Simulation summary

Calculations on SrCa2F6 [I4/mmm, #139] with r²SCAN yield an ab-plane effective electron mass of 0.59 mₑ and a c-axis electron effective mass of 0.66 mₑ. With r2SCAN+rVV10, we obtain for KCaYBr6 [P-31c] an ab-plane effective electron mass of 3.8 mₑ and a c-axis electron effective mass of 15 mₑ. With r2SCAN+rVV10, we obtain for C16H12CoN2O4 [Cc, #9] an effective electron mass at 15° to the ab-plane normal of 0.52 mₑ, an electron effective mass at 15° from the a axis of 3.8 mₑ and an electron effective mass along [010] of 14 mₑ. With r2SCAN+rVV10, we obtain for C20H16FeN6O10 [P-1, #2] an electron effective mass m_e* at 17° from c of 2.5 mₑ, an electron effective mass at 16° from [1−10] of 6.8 mₑ and an electron effective mass at 14° from [110] of 11 mₑ. With r²SCAN, we obtain for RbBiCu2F8 [I422, #97] an ab-plane effective electron mass of 7.1 mₑ and a c-axis electron effective mass of 45 mₑ. Calculations on CaLa2ZrO6 [R3, #146] with r²SCAN yield an ab-plane effective electron mass of 9.2 mₑ and a c-axis electron effective mass of 8.0 mₑ. With r2SCAN+rVV10, we obtain for Rb4AuICl2 [P2/m] an electron effective mass along [010] of 0.52 mₑ, an electron effective mass at 11° from [101] of 0.94 mₑ and an electron effective mass at 11° from [10−1] of 1.1 mₑ. Calculations on LiPbBrF2 [Cmcm, #63] with r²SCAN yield a c-axis electron effective mass of 0.64 mₑ, a m_e* along a of 1.0 mₑ and an electron effective mass along [010] of 1.9 mₑ. Calculations on Cs2NiCrS4 [Fddd, #70] with r2SCAN+rVV10 yield a c-axis electron effective mass of 2.8 mₑ, an electron effective mass along [010] of 5.4 mₑ and a m_e* along a of 5.5 mₑ. With r²SCAN, we obtain for Ag2MoO4 [Cm, #8] an effective electron mass at 14° to the ab-plane normal of 0.64 mₑ, an electron effective mass along [010] of 1.1 mₑ and an electron effective mass at 14° from the a axis of 1.3 mₑ. With r²SCAN, we obtain for Li2InGaO4 [P2/m, #10] a c-axis electron effective mass of 0.35 mₑ, an electron effective mass along [010] of 0.36 mₑ and an effective electron mass along a* of 0.49 mₑ. Calculations on tetragonal TlInSe2 [I4/mcm, #140] with r2SCAN+rVV10 yield an ab-plane effective electron mass of 0.45 mₑ and a c-axis electron effective mass of 0.41 mₑ. Calculations on NaBePO4 [I-4, #82] with r²SCAN yield an ab-plane effective electron mass of 0.55 mₑ and a c-axis electron effective mass of 0.56 mₑ. With r2SCAN+rVV10, we obtain for C9H11ClCu2O10 [Cmcm, #63] a c-axis electron effective mass of 4.0 mₑ. Calculations on Cd2Mn(PO4)2 [P-1, #2] with r2SCAN+U yield an electron effective mass at 8° from [101] of 0.40 mₑ, an electron effective mass at 10° from [11−1] of 0.44 mₑ and an electron effective mass at 13° from [1−10] of 0.48 mₑ.